DFT results

| Compound | Space group | System | Method | Result |
|---|---|---|---|---|
| La$_{15}$Rh$_{5}$Cd$_{2}$ | No. 160 | - | r2SCAN meta-GGA | hull distance 0.0 meV/atom; E$_{coh}$ 4.54 eV/atom; DOS(E$_{F}$) 0.96 per eV per atom; unrenormalised electronic heat capacity coefficient 49.7 mJ/(mol K²); density ρ 7.10 g/cm3 |
| RhPt$_{2}$Ge$_{4}$ | No. 12 | - | PBEsol+DMFT | Sommerfeld coefficient 3.738 mJ/(mol K²) |
| La$_{2}$MgRh$_{4}$Si$_{3}$ | No. 115 | - | r2SCAN meta-GGA | hull distance 11 meV/atom; E$_{coh}$ 5.52 eV/atom; DOS(E$_{F}$) 0.71 per eV per atom; unrenormalised electronic heat capacity coefficient 16.8 mJ/(mol K²); density ρ 7.35 g/cm3 |
| Co$_{2}$IrNi$_{3}$Ga$_{2}$ | No. 115 | (001)-plane biaxial strain: +1.5%, cell clamped out of plane | PBEsol+DMFT | Sommerfeld coefficient 110.08 mJ/(mol K²) |
| silver iridium chloride (Ag3IrCl7) | Cm | - | r2SCAN+rVV10 | hull distance 49 meV/atom; E$_{coh}$ 3.04 eV/atom; DOS(E$_{F}$) 0.44 per eV per atom; unrenormalised electronic heat capacity coefficient 11.3 mJ/(mol K²); density ρ 5.02 g/cm3; formation enthalpy with spin-orbit coupling -0.656 eV/atom |
| C$_{2}$H$_{12}$FeN$_{10}$O$_{6}$ | No. 2 | - | r2SCAN+rVV10 | constant-volume heat capacity (Cv, 50 K) 59 J/(mol K); constant-volume heat capacity (Cv, 100 K) 143 J/(mol K); constant-volume heat capacity (Cv, 200 K) 254 J/(mol K); constant-volume heat capacity (Cv, 298 K) 341 J/(mol K); constant-volume heat capacity (Cv, 600 K) 515 J/(mol K); constant-volume heat capacity (Cv, 1000 K) 623 J/(mol K) |
| NbZnGa | No. 38 | - | r2SCAN meta-GGA | hull distance 15 meV/atom; E$_{coh}$ 3.92 eV/atom; DOS(E$_{F}$) 0.23 per eV per atom; unrenormalised electronic heat capacity coefficient 1.62 mJ/(mol K²); density ρ 8.41 g/cm3 |
| Ni3Sn2 with Fe on 1 of 12 Ni sites and Ga on 3 of 8 Sn sites | - | - | r2SCAN meta-GGA | volumetric change from elements to compound -12.3 %; energy of formation ΔE$_{f}$ -0.244 eV/atom; ΔE vs. competing phases 0.051 eV/atom |
| ZrTaRu$_{2}$ | No. 225 | - | PBEsol+DMFT | Sommerfeld coefficient 9.248 mJ/(mol K²) |
| chalcopyrite magnesium germanium arsenide (MgGeAs2) | - | - | first-order quasi-harmonic phonons in HSE06 (with r2SCAN's k-mesh correction) | mean linear thermal expansivity α$_{V}$/3 at 300 K from HSE06 5.0 ppm/°C; mean linear thermal expansion coefficient from 300 to 1000 K calculated with HSE06 5.7 ppm/°C; Grüneisen γ (300 K, HSE06) 0.58; HSE06 thermal pressure coefficient at 300 K 0.89 MPa/K; Reuss bound on the bulk modulus at 300 K calculated with the HSE06 hybrid functional 58.3 GPa; C$_{p}$(300 K) from HSE06 92.0 J/(mol K) |
| LaFeSi$_{2}$ | No. 166 | (11$\bar{2}$0) surface, 5.9 Å thick film | PBEsol+DMFT | Sommerfeld coefficient 17.948 mJ/(mol K²) |
| Hf5NiRu4 | P4/mmm | - | r2SCAN meta-GGA | hull distance 37 meV/atom; E$_{coh}$ 6.92 eV/atom; DOS(E$_{F}$) 0.30 per eV per atom; unrenormalised electronic heat capacity coefficient 7.2 mJ/(mol K²); density ρ 13.49 g/cm3; formation enthalpy with spin-orbit coupling -0.764 eV/atom |